Simulation summary

Task: estimate the EAM (force field) result for AgAl (space group #227).
Answer: unit cell volume (Z = 16) 532.6 Å³

Q: What does DFT-HSE06 give for SrAl₂Ge₂O₈ (space group #147)?
A: The unit cell volume (13 atoms) is 190.7 Å³.